| Formula | Symmetry | Case | Functional | Result |
|---|---|---|---|---|
| hexagonal Y6GaAs2 | P-62m, #189 | - | r2SCAN+rVV10 | compression modulus 69 GPa |
| rhombohedral KScIn2Br6 | R3, #146 | - | PBEsol | elastic constant C13 11.75 GPa; elastic constant C33 11.70 GPa; elastic constant C44 5.98 GPa; VRH Poisson's ratio 0.397; longitudinal sound velocity vl (polycrystalline) 2.178 km s⁻¹; S-wave velocity of the polycrystalline material 0.902 km s⁻¹ |
| tetragonal YbGa2Al2(100) surface | I4/mmm, #139 | film thickness 8.3 Å | PBEsol | surface energy σ 1.1 J/m^2 |
| cubic MgZn4Bi | F-43m, #216 | - | r²SCAN | average partial charge on magnesium by Bader partitioning 1.53 e; average partial charge on zinc by Bader partitioning -0.30 e; average partial charge on bismuth by Bader partitioning -0.31 e |
| Sc5As2Se2 | Cmce | - | r²SCAN | cell volume per atom 20 Å³/atom |
| CaCd4O5 | I4/m | - | r²SCAN | average electron effective mass 0.22 m0 |
| orthorhombic Mg2Pd6P(001) surface | Immm, #71 | - | r²SCAN | surface energy σ 1.4 J/m^2 |
| monoclinic Ba2SrTaO6 | P21/c, #14 | - | r²SCAN | total magnetic moment per atom 0.1 μB per atom |